Calculated properties

tetragonal Pd6ZrMg [P4/mmm, #123]
functional: r²SCAN
reflectance (450 nm): 65 %
reflectance (550 nm): 62 %
reflectance (633 nm): 57 %
reflectance (650 nm): 56 %

orthorhombic Y2Te3 [Fddd, #70]
functional: MACE-MPA-0 (machine-learned potential)
lowest optical phonon at the zone centre (negative if imaginary): 35.58 cm⁻¹